Calculated properties

crystal	space group	theory	remark	average electron effective mass [m0]
ZnGa4ON4	P63mc, no. 186	HSE06 with spin-orbit coupling where it matters, over all directions	-	0.22
Nb2SiSe4	P21/c, no. 14	r2SCAN+rVV10	-	0.56
MnBr2	P4/nbm	HSE06 hybrid DFT	-	0.43
Rb2PdS2	Immm, no. 71	r2SCAN+rVV10	-	0.95
Sn3O2F2	Pnma, no. 62	r2SCAN+rVV10	-	1.30
ordered Hf0.5Zr0.5S2	P-3m1, no. 164	HSE06+D3(BJ)	-	0.76
Zr3WN6	Cmc21, no. 36	r2SCAN, without spin-orbit coupling, over all directions	-	1.07
AlB2P2As	I-4m2, no. 119	r2SCAN meta-GGA	doubtful	0.35